DFT results

## Pd2NiTi3Ge3 (space group Amm2, #38), +4.5% uniaxial strain along [100], other dimensions held
r2SCAN meta-GGA results
mean nearest-neighbour distance: 2.505 Å
shortest bond length from Pd to its first coordination sphere: 2.490 Å
largest Pd–ligand distance in the first coordination shell: 3.111 Å

## (0001) Ag3Mg surface (space group P6_3/mmc, #194), 7.1 Å film
r2SCAN meta-GGA results
mean nearest-neighbour distance: 2.899 Å
film thickness t from the outermost nuclear positions: 4.884 Å
shortest interatomic contact: 2.895 Å

## AgSbTe2 (space group C2/m), (010) surface, 6.5 Å film
r2SCAN meta-GGA results
mean nearest-neighbour distance: 2.923 Å
film thickness t from the outermost nuclear positions: 4.257 Å
shortest interatomic contact: 2.905 Å

## V4N (space group Pm-3m, #221), on the lattice of Mn4N
DFT (PBEsol) results
mean nearest-neighbour distance: 1.997 Å
mean first-shell distance ⟨R⟩ for the V site: 2.354 Å

## Hg2SeTe (space group P3m1, #156), on the lattice of Cd2SeTe
r2SCAN meta-GGA results
mean nearest-neighbour distance: 2.729 Å
mean Hg-site bond distance (CN = 4): 2.751 Å

## (001) ZnCaP surface (space group C2/m, #12), 12.5 Å film
r2SCAN meta-GGA results
mean nearest-neighbour distance: 2.608 Å
film thickness t from the outermost nuclear positions: 9.849 Å
shortest interatomic contact: 2.465 Å

## NbPt (space group P2/m), on the lattice of NbCu
r2SCAN meta-GGA results
mean nearest-neighbour distance: 2.720 Å
mean Pt-site bond distance (CN = 12): 2.755 Å

## BiAuEu (space group P6_3/mmc, #194), on the lattice of EuCuBi
DFT (PBEsol) results
mean nearest-neighbour distance: 2.871 Å
mean Au-site bond distance (CN = 3): 2.642 Å

## SbOBr (space group P4/nmm, #129), on the lattice of AmOBr
rev-vdW-DF2 results
mean nearest-neighbour distance: 2.584 Å
mean Sb-site bond distance (CN = 4): 2.296 Å

## Fe5Rh (space group C2/m), (100) surface, 4.3 Å film
r2SCAN meta-GGA results
mean nearest-neighbour distance: 2.440 Å
film thickness t from the outermost nuclear positions: 2.823 Å
shortest interatomic contact: 2.413 Å

## In3Ti2Hf3 (space group Immm, #71), +2.4% shear strain between [001] and [100]
r2SCAN meta-GGA results
mean nearest-neighbour distance: 2.957 Å
shortest bond length from Hf to its first coordination sphere: 2.993 Å
largest Hf–ligand distance in the first coordination shell: 3.241 Å

## NiAs-type AlAs (space group P63/mmc), +2% uniaxial strain along [0001], other dimensions held
r2SCAN meta-GGA results
mean nearest-neighbour distance: 2.642 Å
shortest bond length from Al to its first coordination sphere: 2.642 Å
largest Al–ligand distance in the first coordination shell: 2.642 Å

## GaInBP3 (space group Imm2, #44), on the lattice of InGaBAs3
r2SCAN meta-GGA results
mean nearest-neighbour distance: 2.342 Å
mean first-shell distance ⟨R⟩ for the P site: 2.370 Å

## C9H14Br6N2O4 (space group P2_1, #4), on the lattice of C9H14Cl6N2O4
rVV10 results
mean nearest-neighbour distance: 1.295 Å
mean first-shell distance ⟨R⟩ for the Br site: 1.979 Å

## Zn4Cd4S5Se3 (space group P3m1, #156), on the lattice of Mg4Zn4S5Se3
r2SCAN meta-GGA results
mean nearest-neighbour distance: 2.397 Å
mean Cd-site bond distance (CN = 4): 2.516 Å

## WSSe (space group Pm, #6), +2.25% uniaxial strain along [001], other dimensions held
r2SCAN+D3(BJ) results
mean nearest-neighbour distance: 2.447 Å
shortest bond length from S to its first coordination sphere: 2.399 Å
largest S–ligand distance in the first coordination shell: 2.420 Å